First-principles data

compound & symmetry & theory & me* [m₀] \\
\hline
monoclinic Sr2La2Cr3MoO12 & #12 & r2SCAN+U & 2.90 \\
CsMgRhF6 & Imma & r2SCAN & 2.90 \\